{"compound": "C18H20CuN6O10", "space_group": "P-1, #2", "method": "r2SCAN+rVV10 shifted to the HSE06 gap", "onset of direct absorption at 1 per μm [eV]": 4.09, "computed onset above band gap [eV]": 0.50, "onset of direct absorption at 10 per μm [eV]": 4.53, "direct absorption at 589 nm [per μm]": 0.00, "efficiency of an ideal solar cell 0.5 μm thick by direct absorption [%]": 0.2}
{"compound": "Ga5PtRu4", "space_group": "P4/mmm, #123", "method": "r2SCAN", "interband ε2 (3 eV)": 12, "interband ε2 (5 eV)": 6.3}